PBE gives B4FeV2 [Immm, no. 71] a cell volume V of 117.6 Å³ and a number of atoms in the cell of 14.

SevenNet-l3i5 (machine-learned potential) predicts that AlCoRu [F-43m, no. 216] has a cell volume V of 185.4 Å³ and a number of atoms in the cell of 12.

PBE gives O9Pb3Ti2Zr [Cmm2, no. 35] a cell volume V of 429.3 Å³ and a number of formula units Z of 2.

vdW-DF3-opt2 gives Al4As3InSb2 [I-4m2, no. 119] a volume of the unit cell of 533.0 Å³ and a number of atoms in the cell of 20.

PET-OMat-S (machine-learned potential) gives RuSeZr [F-43m, no. 216] a unit cell volume (12 atoms) of 226.7 Å³.

Stillinger-Weber (force field) gives CdHgZn6S8 [P3m1] a unit cell volume of 336.2 Å³ and a number of formula units Z of 1.

PBE gives Ag3Cu3Sn2 [Pm, no. 6] a cell volume (8 atoms) of 137.2 Å³ and a volume per atom of 17.16 Å³.

r²SCAN+rVV10 gives V-phase AlSc2Si2 a unit cell volume of 172.3 Å³ and a number of formula units Z of 2.

r²SCAN gives Ba2Zn4Si3Ge [Amm2] a unit cell volume of 414.0 Å³ and a number of formula units Z of 2.

PET-MAD-S 1.6 (machine-learned potential) predicts that Sn2Ta3Zr3 [Pmm2, no. 25] has a unit cell volume of 162.2 Å³ and a number of atoms in the cell of 8.

HSE06 predicts that HfLiO4Y [I-4m2, no. 119] has a unit cell volume of 185.4 Å³ and a number of atoms in the cell of 14.

r²SCAN predicts that B2EuO4 [Pccn, no. 56] has a unit cell volume of 638.4 Å³ and a number of formula units Z of 8.

r²SCAN+rVV10 gives CO3SZn2 [Pna2_1, no. 33] a unit cell volume of 376.9 Å³ and a number of formula units Z of 4.

PBE predicts that CsF4Ga [I-4m2, no. 119] has a unit-cell volume (Z = 2) of 262.2 Å³.

HSE06 predicts that SnN [P-62m] has a unit cell volume of 84.49 Å³, a number of atoms in the cell of 6 and a volume per atom of 14.08 Å³.

PET-OMat-S (machine-learned potential) gives BaLaNaS3 [Cmcm, no. 63] a unit cell volume (24 atoms) of 667.6 Å³ and a volume per atom of 27.82 Å³.

mBEEF gives Hf3PtSb2Zr3 [P-62m, no. 189] a volume of the conventional unit cell of 189.1 Å³ and a number of atoms in the cell of 9.

PBEsol gives Mg2ZnN2 [C2/m] a unit-cell volume (20 atoms) of 263.8 Å³.

LDA gives PbSnY6 [P4/mmm, no. 123] a volume of the conventional unit cell of 209.4 Å³ and a number of atoms in the cell of 8.

r²SCAN+rVV10 gives As2Ge2Te [Cmc2_1, no. 36] a cell volume V (20 atoms) of 520.4 Å³.

PBE predicts that Ge2MoSi4W2 [Imm2, no. 44] has a cell volume V of 256.0 Å³ and a number of formula units Z of 2.

PBEsol gives zeta′-Au5Sn a cell volume V (hexagonal axes) of 321.8 Å³, a number of formula units Z of 3 and a volume per atom of 17.88 Å³.

r²SCAN gives GaPtSn [F-43m, no. 216] a cell volume (Z = 4) of 239.9 Å³.

r²SCAN+rVV10 gives NbOIBr [C2] a volume of the unit cell (16 atoms) of 397.6 Å³.